{"formula": "IrSi3P3", "sg": "P1", "xc": "DD-r2SCANH with spin-orbit coupling", "excess of the least direct gap over the band gap by DD-r2SCANH [eV]": 0.61}
{"formula": "titanium(III) sulfide", "sg": "R-3", "xc": "DFT-r2SCAN", "remark": "the magnetic order is undecided", "magnetic moment [μB/atom]": 0.12}
{"formula": "Zr4FeAl2", "sg": "Cmmm", "xc": "DFT-r2SCAN", "remark": "the magnetic order is undecided", "largest atomic moment [μB]": 2.81, "magnetisation [T]": 0.00, "size of the spin polarisation at Fermi level [%]": 0.0, "lead of parallel spins over the best other order [meV per magnetic atom]": -1}
{"formula": "Y2GeI2", "sg": "R-3m", "case": "nanosheet, N = 2 layers", "xc": "r2SCAN+rVV10", "theoretical band gap [eV]": 0.41}
{"formula": "yttrium(III) selenide", "sg": "Fddd", "xc": "DFT-r2SCAN", "shear modulus [GPa]": 28, "Young's modulus [GPa]": 70}
{"formula": "AcK3I6", "sg": "C2", "xc": "r2SCAN+rVV10", "formation energy [eV/atom]": -1.70}
{"formula": "Fe4Sr4O11", "sg": "P4/mmm", "case": "species: O2, start: crystal", "xc": "r2SCAN+U", "mass that the first step takes up as O2 [%]": 2.1}
{"formula": "Pb4Te3Se", "sg": "Pm-3m", "xc": "DFT (LDA)", "bulk modulus [GPa]": 52}
{"formula": "delta-potassium hexafluoroaluminate", "xc": "DFT-HSE06", "theoretical band gap [eV]": 8.71}
{"formula": "monoclinic sodium antimony disulfide", "sg": "C2/c", "xc": "DFT-r2SCAN", "electronic permittivity": 6.87, "lowest optical vibration at Γ [cm⁻¹]": 57, "highest vibration at Γ, with the longitudinal shift [cm⁻¹]": 341, "mean frequency of the polar vibrations [cm⁻¹]": 100}
{"formula": "InGaSc2N4", "sg": "P3m1", "xc": "DFT-r2SCAN", "lowest optical phonon at the zone centre (negative if imaginary) [cm⁻¹]": 78.20}
{"formula": "Tl3BiSe3", "sg": "R3m", "xc": "DFT-HSE06", "theoretical least direct gap [eV]": 1.33, "theoretical band gap with spin-orbit coupling [eV]": 0.95}
{"formula": "CuAu-ordered GaInP2", "sg": "P-4m2", "case": "(001) in-plane biaxial strain of -1.5%", "xc": "LAK", "energy relative to the unstrained cell [meV/atom]": 4.006, "mean in-plane stress, positive in tension [GPa]": -1.940}
{"formula": "WCl3", "sg": "Pm-3m", "case": "transition: Néel", "xc": "r2SCAN+U+rVV10 fit to orders", "Curie-Weiss temperature by the fit to orders [K]": -758, "magnon bandwidth by the fit to orders [meV]": 121, "magnon speed by the fit to orders [km/s]": 51.8}
{"formula": "Zr4V8N7", "sg": "Cmm2", "xc": "DFT-PBE", "density [g/cm³]": 6.49, "energy above competing phases [meV/atom]": 67, "cohesive energy [eV/atom]": 6.65, "states at Fermi level [per eV per atom]": 0.61}
{"formula": "NiCs2I2Br4", "sg": "I4/mmm", "xc": "r2SCAN+rVV10", "magnetic moment [μB/atom]": 0.00}